Calculated properties

r2SCAN gives Ti2Ni3 [C2/m] a density of 7.206 g/cm³, a mean distance to the nearest neighbour of 2.467 Å, a lattice constant a of 8.187 Å, a lattice constant b of 3.574 Å, a lattice constant c of 5.848 Å and a β of the conventional cell of 132.9 °.
TASK gives Mn3MoO6 [R-3] a net moment of 1.50 μB/atom.
r2SCAN+rVV10 gives C18H12N6NiS4 [P-1] a gap slope with pressure of 45.7 meV/GPa, a calculated gap slope with log volume of -0.69 eV, a calculated least direct gap slope with log volume of -0.83 eV and a hydrostatic bulk modulus of 15.2 GPa.
HSE06 gives melilite-type Ba2CdGe2O7 (on the lattice of Ba2CuGe2O7) a calculated band gap of 4.81 eV.
HSE12 gives TiPH [F-43m] a lowest optical phonon at the zone centre (negative if imaginary) of -537.6 cm⁻¹.
r2SCAN predicts that yttrium(III) hydride (YH3) [P63cm] has a shear modulus of 58.0 GPa, a Young's modulus of 141 GPa, a Poisson ratio of 0.21, a density of 3.99 g/cm³, a hydrostatic bulk modulus of 80.8 GPa and a universal anisotropy index of 0.49. In the lab, YH3 (P-3c1) shows a bulk modulus of 77.5 GPa. In the lab, YH3 (hexagonal close-packed) shows a density of 3.946 g/cm³ (X-ray density).
r2SCAN gives CaCuAs [P63/mmc] (at 600 K) a frequency below which heat is carried in 100 nm grains (50%) of 83 cm-1 and a frequency below which heat is carried in 100 nm grains (90%) of 150 cm-1.
HSE06 + SOC gives Ag4HgGe2S7 [Cc] a undoped carriers of each sign (900 K) of 2.8e+15 per cm³.
r2SCAN+rVV10 predicts that Hg2ReF6 [Cmmm] has a sizes of spin moments (with spin-orbit coupling, Re) of 0.88 μB.
PBEsol predicts that potassium metatantalate (KTaO3) [Pm-3m] has a shear modulus of 129 GPa and a Young's modulus of 319 GPa. When it is measured, the shear modulus is 124 GPa and the Young's modulus is 316 GPa.
r2SCAN+rVV10 gives Bi2Po3 [R-3m] a volume of 36.8 Å³/atom.
PBEsol gives Cd4MgSTe2Se2 [C2/m] a volume of 23.3 Å³/atom.
r2SCAN predicts that CaB2S4 [Cccm] (at 300 K) has a lattice thermal conductivity (a) of 18 W/(m K), a lattice thermal conductivity (b) of 4.5 W/(m K) and a lattice thermal conductivity (c) of 4.1 W/(m K).
r2SCANh predicts that Ba4Zr3TiO12 [I4mm] has a calculated band gap with spin-orbit coupling of 3.96 eV, a density of 6.20 g/cm³ and an energy above competing phases of 10 meV/atom.
r2SCAN gives tricalcium tellurate (Ca3TeO6) [Ia-3] (remark: no self-trapped carrier was found) an electron self-trapping energy of 0.00 eV and a self-trapping energy of an electron on a metal or metalloid of 0.00 eV.
PBEsol+D3(BJ)-ATM gives Cs2SnCl4I2 [I4/mmm] a mean electron mass of 0.32 m_e.
r2SCAN gives BaIr2Al2 [P4/nmm] a calculated band gap of 0.00 eV.
r2SCAN gives Ba2ZnIn4Al3 [P-4m2] a field gradient Vzz (Ba) of 3.62 ×10²¹ V/m², a field gradient's asymmetry (Ba) of 0.42, a quadrupole coupling size (Ba) of 20.7 MHz, a highest NQR line (Ba) of 10.6 MHz, a field gradient Vzz (Zn) of -3.58 ×10²¹ V/m² and a field gradient's asymmetry (Zn) of 0.00.
r2SCAN gives Li2Ca2Si5O13 [P-1] a shear modulus of 47.8 GPa, a Young's modulus of 120 GPa, a Poisson ratio of 0.25, a density of 2.74 g/cm³, a hydrostatic bulk modulus of 80.1 GPa and a universal anisotropy index of 0.53.
r2SCAN predicts that Mo2TiSi3 [Amm2] (-0.75% uniaxial strain along [010]) (remark: without LO-TO splitting) has a top optical phonon of 399 cm-1.
r2SCAN+rVV10 predicts that the 119Sn Mössbauer spectrum of AgBiSnSe4 [Imma] has an isomer shift against CaSnO3 or SnO2 (Sn) of 1.51 mm/s, a quadrupole splitting (Sn) of 0.46 mm/s, a field gradient Vzz (Sn) of -5.47 ×10²¹ V/m² and a field gradient's asymmetry (Sn) of 0.29.
PBEsol+DMFT at 600 K with U = 6 eV predicts that LuNiO2 [I41/amd] (u: 6.0, double counting: following, bands: pbesol, kelvin: 600) has a magnetic ions' share of the states at the poorer edge of the gap by DMFT, taken as 0 if there is no gap or a wide band sets it of 68 %.
r2SCAN shifted to the HSE06 gap predicts that CaGeIrO5 [C2/c] has an onset of direct absorption at 10 per μm of 1.60 eV and an efficiency of an ideal solar cell 0.5 μm thick by direct absorption of 29.2 %.
r2SCAN+rVV10 gives SrCa2Bi2 [P-3m1] (at 600 K) a lattice thermal conductivity of 1.2 W/(m K), an isotopically pure lattice thermal conductivity of 1.2 W/(m K), a lattice thermal conductivity in 100 nm grains of 0.91 W/(m K), a lattice thermal diffusivity of 1.1 mm²/s, an isochoric heat capacity of 1.09 MJ/(m³ K) and a heat capacity weighted anharmonic linewidth percent of frequency of 3.9.
r2SCAN predicts that Cr2RuRh [Pmmn] has a field gradient Vzz (Cr) of 1.92 ×10²¹ V/m², a field gradient's asymmetry (Cr) of 0.60, a quadrupole coupling size (Cr) of 6.97 MHz, a highest NQR line (Cr) of 3.69 MHz, a field gradient Vzz (Ru) of -2.20 ×10²¹ V/m² and a field gradient's asymmetry (Ru) of 0.76.
r2SCAN gives BaMg6Sn6 [Immm] a reflectance (450 nm) of 69 %, a reflectance (550 nm) of 67 %, a reflectance (633 nm) of 63 % and a reflectance (650 nm) of 63 %.
r2SCAN predicts that Ni2IrZn [Cmmm] has a states at Fermi level with spin-orbit coupling of 0.82 per eV per atom and a cohesive energy with spin-orbit coupling of 4.39 eV/atom.
optB88-vdW predicts that substitutional Pb on the Sn site (Pb_{Sn}) (4-fold site) in SrMg2Sn2 [Cmme] (1 in 12) has a density of states within about 0.4 eV of the Fermi level of 0.193 states/eV per atom.
r2SCAN gives ScNi4Ga2 [Fmmm] an interband ε2 (0.5 eV) of 115, an interband ε2 (0.75 eV) of 68, an interband ε2 (1 eV) of 35, an interband ε2 (1.25 eV) of 22, an interband ε2 (1.5 eV) of 16 and an interband ε2 (2 eV) of 13.
r2SCAN + SOC predicts that electrons in BaSrO2 [P4/mmm] has a Seebeck coefficient at 600 K (doping 1e+18 per cm³) of -606 μV/K, a Seebeck coefficient at 600 K (doping 1e+19 per cm³) of -408 μV/K, a Seebeck coefficient at 600 K (doping 1e+20 per cm³) of -218 μV/K and a Seebeck coefficient at 600 K (doping 1e+21 per cm³) of -71 μV/K.
r2SCAN gives TiSnO3 [R3m] a net moment of 0.00 μB/atom.
HSEsol predicts that beryllium orthovanadate (Be3V2O8) [C2] has an energy of formation of -2.54 eV/atom.